Calculated properties

At the r2SCAN+rVV10 shifted to the HSE06 gap level, ZrS$_{2}$ (R$\bar{3}$m, no. 166) shows a n(0) of 2.79, an electronic contribution to the dielectric constant of 7.81, a n at 589 nm of 3.22, a Δn(λ → ∞) of 0.417, a birefringence at a wavelength of 589 nm of 0.622 and a direct optical absorption onset E$_{onset}$ at 1 μm⁻¹ of 2.54 eV. Measurements on ZrS2 (CdI2 type, P-3m1) find an electronic permittivity of 9.23 (in the basal plane, 298 K, infrared reflectance). Measurements on ZrS2 (P-3m1) find a refractive index of 3.14 (at 589 nm, middle principal value).
According to r2SCAN+U+rVV10, Rb$_{2}$MgMnCl$_{6}$ (R$\bar{3}$m, no. 166) has a magnetization M of 0.0 μ_B/atom.
According to r2SCAN+rVV10, K$_{3}$AsSe$_{3}$ (P2$_{1}$3, no. 198) has a centre of gravity of the occupied Se 4p states with respect to the top of the valence band of -1.25 eV.
According to MACE-MPA-0 (machine-learned potential), Ta8In (I4/mmm) has a Hill-averaged shear modulus G$_{H}$ of 47.91 GPa, a VRH-averaged elastic modulus E of 132.5 GPa, a C11 of 224.4 GPa, a C12 of 178.6 GPa, a C13 of 160.1 GPa and a C33 of 242.9 GPa.
At the r2SCAN meta-GGA level, HfTaN (P4/nmm, no. 129) shows a superconducting gap Δ of 0.68 meV, a relative width of the superconducting gap distribution of 98 %, a λ$_{L}$ of 50 nm, a ξ of 110 nm, a γ (with electron-phonon mass enhancement) of 5.1 mJ/(K² mol of formula units) and a total density of states at E$_{F}$ (spin up + spin down) of 0.43 per eV per atom.
At the HSE06 with r2SCAN's spin-orbit shift level, a bilayer with MoS$_{2}$ on top of GeS shows a calculated E$_{g}$(GeS) of 2.38 eV and a calculated E$_{g}$(MoS$_{2}$) of 2.07 eV.
At the GW (G0W0 from r2SCAN) level, CaPbF$_{6}$ (Fm$\bar{3}$m, no. 225) (pressure: 8 GPa) shows a calculated E$_{g}$^dir of 8.238 eV.
According to r2SCAN with HSE06 band edges, O$_\text{i}$ in Bi$_{14}$O$_{16}$(SeO$_{4}$)$_{5}$ (C2, no. 5) (remark: further charges may be stable) has a number of unpaired spins in charge state +1 of 1, a number of unpaired spins in charge state 0 of 0.00 and a number of unpaired spins in charge state -2 of 0.00.
At the PBE0 level, a nearest-neighbor Sn$_\text{Ga}$–Li$_\text{Zn}$ pair in InGaZnO$_{4}$ (P2/m, no. 10) (ordered alloy structure) shows a charge-state transition level (2+/+) referenced to the VBM of 0.40 eV and a charge-state transition level (+/0) referenced to the VBM of 0.58 eV.
At the r2SCAN meta-GGA level, Cu$_{2}$NiInS$_{4}$ (I$\bar{4}$2m, no. 121) shows a D(E$_{F}$) of 0.24 per eV per atom.
At the HSE06 hybrid DFT level, N$_\text{S}$ in HgIn$_{4}$P$_{4}$S (R3m, no. 160) (remark: further charges may be stable) shows a charge-state transition level (+/−) referenced to the VBM of 0.14 eV and a charge-state transition level (+/−) under the CBM of 1.02 eV.
At the r2SCAN with HSE06 band edges level, O$_\text{i}$ in K2NiF4-type Sr$_{2}$SnO$_{4}$ (I4/mmm, no. 139) shows a no-phonon line energy for hole trapping by the defect in charge state -2 of 2.32 eV, a reorganization energy for hole capture by the q = -2 defect of 1.05 eV, a mean phonon energy ħω for hole capture at q = -2 of 33 meV, a lower bound on the Huang–Rhys factor S for hole capture in charge state -2 of 31.6, a classical hole capture barrier (q = -2) of 0.39 eV and a peak emission energy E$_{em}$ for hole capture at charge -2 (if radiative) of 1.27 eV.